## SrPdGe3 (No. 107)
DFT-r2SCAN results
unit cell volume (Z = 2): 207.7 Å³

## YPd2Ga (Pnma)
DFT-r2SCAN results
unit cell volume (16 atoms): 291.3 Å³

## Zr6Cu7Zn16 (No. 225)
DFT-PBEsol results
unit cell volume: 1694 Å³
number of formula units Z: 4
volume per atom: 14.60 Å³

## M'-YTaO4
BLYP results
unit cell volume: 156.4 Å³
number of atoms in the cell: 12

## HfSn3Se8 (No. 1)
MACE-MPA-0 (machine-learned potential) results
unit cell volume (Z = 1): 306.5 Å³

## Ti8Ga4CN3 (P-3m1)
DFT-r2SCAN results
unit cell volume (16 atoms): 209.1 Å³

## type-II clathrate Si
DFT-r2SCAN results
unit cell volume (136 atoms): 3166 Å³
volume per atom: 23.28 Å³

## In2Al5P7 (No. 119)
PET-OMat-S+D3(BJ) (machine-learned potential) results
unit cell volume (28 atoms): 605.4 Å³

## Ba3ZrTi2O9 (No. 65)
vdW-DF-cx results
unit cell volume: 402.4 Å³
number of formula units Z: 2
volume per atom: 13.41 Å³

## Rb2InBiBr6 (R3)
DFT (LDA) results
unit cell volume (hexagonal axes, Z = 3): 1102 Å³
volume per atom: 36.73 Å³

## AgAl3 (No. 65)
DFT-PBE results
unit cell volume: 134.7 Å³
number of atoms in the cell: 8
volume per atom: 16.83 Å³

## CaCuAg5 (I-4m2)
DFT-PBEsol results
unit cell volume (Z = 2): 252.3 Å³